First-principles data

Compound & Space group & Functional & Result \\
\hline
rhombohedral LaBTe3 & R32 & rev-vdW-DF2 & theoretical density 4.88 g/cm³ \\
Sr2Ca3Pb3 & P63/mcm & r²SCAN+rVV10 & theoretical density 5.36 g/cm³; atomization energy per atom 3.12 eV atom⁻¹; total DOS at the Fermi energy 0.96 per eV per atom \\